DFT results

formula  symmetry  functional  result
LaSbO4  I41/a  r²SCAN  hole effective mass mh* in the (001) plane 6.7 m_e; hole effective mass along c 12 m_e
C24H36N10Ni  P-1, no. 2  r2SCAN+rVV10  hole effective mass along [100] 3.4 m_e; mh* (7° from b*) 23 m_e
Cs3At2Br  P-3m1  r2SCAN+rVV10  hole effective mass mh* in the (001) plane 2.8 m_e; hole effective mass along c 28 m_e
C14H6Br2O2  P-1, no. 2  r2SCAN+rVV10  mh* at 3° from [10−1] 2.9 m_e; mh* at 23° from [101] 6.4 m_e
ErTmW2N6  C2/c  r²SCAN  valence-band hole effective mass at an angle of 9° to c 0.53 m_e; mh at 9° to the (100) plane normal 1.9 m_e; effective mass of holes in the b direction 2.7 m_e
SrCaMgP2  Cmc21, no. 36  r2SCAN+rVV10  hole effective mass along c 0.27 m_e; effective mass of holes in the b direction 1.2 m_e; hole effective mass along [100] 1.5 m_e
Mn4OF6  P63mc  r2SCAN+U  hole effective mass mh* in the (001) plane 10 m_e; hole effective mass along c 5.6 m_e
Ba2CdBiSb  Cmc21  r2SCAN+rVV10  hole effective mass along [100] 0.16 m_e; effective mass of holes in the b direction 0.63 m_e; hole effective mass along c 0.89 m_e
Cs2Rb2CdSb2  R-3m, no. 166  r2SCAN+rVV10  hole effective mass mh* in the (001) plane 1.7 m_e; hole effective mass along c 1.4 m_e
W2MoTe4Se2  P-6m2, no. 187  r2SCAN+rVV10  hole effective mass mh* in the (001) plane 0.52 m_e; hole effective mass along c 15 m_e
ZnIn2Te4  I-4  r2SCAN+rVV10  hole effective mass mh* in the (001) plane 0.48 m_e; hole effective mass along c 0.57 m_e
NaIr(SO4)2  C2/m, no. 12  r²SCAN  effective mass of holes in the b direction 1.2 m_e; valence-band hole effective mass at an angle of 2° to c 50 m_e
ordered Cd0.75Zn0.25O  Cmmm, no. 65  r²SCAN  effective mass of holes in the b direction 0.46 m_e; hole effective mass along c 1.6 m_e; hole effective mass along [100] 1.6 m_e
Rb4CaF6  R-3c  r²SCAN  hole effective mass along c 32 m_e
Am3CmV4O16  C222, no. 21  r²SCAN  hole effective mass along [100] 14 m_e
PuNb2O8  C2/m, no. 12  r²SCAN  mh* at 26° from [101] 2.7 m_e; effective mass of holes in the b direction 6.3 m_e; mh* at 6° from [10−1] 20 m_e
LiSrBi  Pnma  r2SCAN+rVV10  hole effective mass along [100] 0.14 m_e; hole effective mass along c 0.51 m_e; effective mass of holes in the b direction 0.81 m_e